Computed values

Co4Rh3Ir2 (C2/m) by DFT (r2SCAN) → mean Co Bader volume 10.6 Å3, mean Rh Bader volume 14.2 Å3, mean Ir Bader volume 15.2 Å3
La2YFeBi (#123) by r²SCAN+rVV10 → mean La Bader volume 25.4 Å3, mean Y Bader volume 18.7 Å3, mean Fe Bader volume 20.5 Å3, mean Bi Bader volume 48.3 Å3
WFe14Al (P4/mmm) by DFT (r2SCAN) → mean W Bader volume 15.3 Å3, mean Fe Bader volume 12.1 Å3, mean Al Bader volume 7.8 Å3
TiTaPdAu (P4mm) by DFT (r2SCAN) → mean Ti Bader volume 10.3 Å3, mean Ta Bader volume 17.6 Å3, mean Pd Bader volume 17.4 Å3, mean Au Bader volume 20.7 Å3
K3CoBr6 (#14) by r²SCAN+U+rVV10 → mean K Bader volume 21.6 Å3, mean Co Bader volume 10.7 Å3, mean Br Bader volume 40.1 Å3
K2(N3)Br (#127) by DFT (r2SCAN) → mean K Bader volume 21.0 Å3, mean N Bader volume 14.3 Å3, mean Br Bader volume 43.5 Å3
Ca8Pd3Au2 (Cmmm) by DFT (r2SCAN) → mean Ca Bader volume 16.6 Å3, mean Pd Bader volume 40.2 Å3, mean Au Bader volume 51.8 Å3
Zr6NiZn2 (P-62m) by DFT (r2SCAN) → mean Zr Bader volume 18.8 Å3, mean Ni Bader volume 20.6 Å3, mean Zn Bader volume 22.3 Å3
CPO2NF2 (I-4) by r²SCAN+rVV10 → mean C Bader volume 4.9 Å3, mean P Bader volume 2.9 Å3, mean O Bader volume 19.0 Å3, mean N Bader volume 17.3 Å3, mean F Bader volume 15.2 Å3
Sc6FeIn2 (#189) by DFT (r2SCAN) → mean Sc Bader volume 14.4 Å3, mean Fe Bader volume 35.8 Å3, mean In Bader volume 40.1 Å3
NiCu2Au (#139) by DFT (r2SCAN) → mean Ni Bader volume 11.3 Å3, mean Cu Bader volume 10.9 Å3, mean Au Bader volume 17.6 Å3
Cu2Si2As3P (#5) by DFT (r2SCAN) → mean Cu Bader volume 14.8 Å3, mean Si Bader volume 13.1 Å3, mean As Bader volume 25.4 Å3, mean P Bader volume 24.7 Å3
W2RuB2 (#128) by DFT (r2SCAN) → mean W Bader volume 12.4 Å3, mean Ru Bader volume 13.8 Å3, mean B Bader volume 8.3 Å3
BaIr2F12 (#2) by r²SCAN+rVV10 → mean Ba Bader volume 22.6 Å3, mean Ir Bader volume 10.7 Å3, mean F Bader volume 13.3 Å3
Eu2(CO3)3 (#5) by DFT (r2SCAN) → mean Eu Bader volume 15.2 Å3, mean C Bader volume 3.3 Å3, mean O Bader volume 15.4 Å3
KF·4H2O (#14) by r²SCAN+rVV10 → mean K Bader volume 20.9 Å3, mean O Bader volume 22.0 Å3, mean H Bader volume 1.9 Å3, mean F Bader volume 15.3 Å3
Mg2TaPd9 (#123) by DFT (r2SCAN) → mean Mg Bader volume 5.5 Å3, mean Ta Bader volume 12.6 Å3, mean Pd Bader volume 17.7 Å3
CaCu2ZnGa (#44) by DFT (r2SCAN) → mean Ca Bader volume 14.0 Å3, mean Cu Bader volume 17.9 Å3, mean Zn Bader volume 17.4 Å3, mean Ga Bader volume 20.3 Å3
SrLa2Mg9 (#166) by DFT (r2SCAN) → mean Sr Bader volume 23.9 Å3, mean La Bader volume 32.2 Å3, mean Mg Bader volume 27.8 Å3
ScCoGa4 (#63) by DFT (r2SCAN) → mean Sc Bader volume 11.8 Å3, mean Co Bader volume 14.3 Å3, mean Ga Bader volume 17.0 Å3
YNi3Ga2 (#189) by DFT (r2SCAN) → mean Y Bader volume 14.7 Å3, mean Ni Bader volume 14.4 Å3, mean Ga Bader volume 15.3 Å3
Ba3ErRu2O9 (P63/mmc) by DFT (r2SCAN) → mean Ba Bader volume 22.6 Å3, mean Er Bader volume 11.9 Å3, mean Ru Bader volume 9.9 Å3, mean O Bader volume 13.0 Å3
beta-RuP4 (#2) by DFT (r2SCAN) → mean Ru Bader volume 15.3 Å3, mean P Bader volume 15.7 Å3
NiMn3Cm4O12 (#2) by r²SCAN+U → mean Ni Bader volume 8.4 Å3, mean Mn Bader volume 7.2 Å3, average Bader volume of Cm 16.1 Å3, mean O Bader volume 11.5 Å3
HfNb2Be9 (#166) by DFT (r2SCAN) → mean Hf Bader volume 14.7 Å3, mean Nb Bader volume 16.3 Å3, mean Be Bader volume 9.2 Å3
AlAsSe3 (C2/m) by r²SCAN+rVV10 → mean Al Bader volume 6.1 Å3, mean As Bader volume 25.2 Å3, mean Se Bader volume 33.6 Å3
Ta2MnAl3 (#194) by DFT (r2SCAN) → mean Ta Bader volume 18.2 Å3, mean Mn Bader volume 18.6 Å3, mean Al Bader volume 11.4 Å3
SrFe2F6 (#12) by r²SCAN+U → mean Sr Bader volume 17.3 Å3, mean Fe Bader volume 10.1 Å3, mean F Bader volume 16.0 Å3
ZrTi3Pd12 (#123) by DFT (r2SCAN) → mean Zr Bader volume 12.3 Å3, mean Ti Bader volume 9.7 Å3, mean Pd Bader volume 16.6 Å3
FePd15Bi4 (#123) by DFT (r2SCAN) → mean Fe Bader volume 11.2 Å3, mean Pd Bader volume 16.5 Å3, mean Bi Bader volume 18.8 Å3
Ba6PtIn2 (#14) by DFT (r2SCAN) → mean Ba Bader volume 39.8 Å3, mean Pt Bader volume 40.9 Å3, mean In Bader volume 70.7 Å3
Au2GaSn8 (#12) by DFT (r2SCAN) → mean Au Bader volume 25.9 Å3, mean Ga Bader volume 20.3 Å3, mean Sn Bader volume 26.9 Å3